Simulation summary

## RaH4S3 in Pmc2_1
HSE results
theoretical smallest direct gap: 4.81 eV
theoretical E_g (with SOC): 4.74 eV
theoretical direct gap E_g,dir with spin-orbit coupling included: 4.74 eV